DFT results

| formula | space group | functional | result |
|---|---|---|---|
| orthorhombic LuNiB4 | Pbam | r2SCAN | unit cell volume 220.6 Å³; number of atoms in the cell 24 |
| wurtzite copper(I) iodide | - | PBE | conventional cell volume (Z = 2) 112.4 Å³ |
| monoclinic TiPd2Au4 | C2/m | PBEsol | unit-cell volume 222.6 Å³; number of formula units Z 2 |
| tetragonal EuPt5InP2 | P4/mmm | r2SCAN | unit cell volume (9 atoms) 149.6 Å³ |
| monoclinic MnO(SeO4) | C2/c | r2SCAN+U+rVV10 | unit cell volume (28 atoms) 329.8 Å³ |
| Ga4PAs3 | Cm | PBE | unit cell volume 367.7 Å³; number of formula units Z 2 |
| CoGa2O4 | Imma | rVV10 | unit cell volume (Z = 4) 301.6 Å³; volume per atom 10.77 Å³ |
| wurtzite magnesium selenide | P63mc | MACE-MPA-0 (machine-learned potential) | unit cell volume 108.5 Å³; number of atoms in the cell 4 |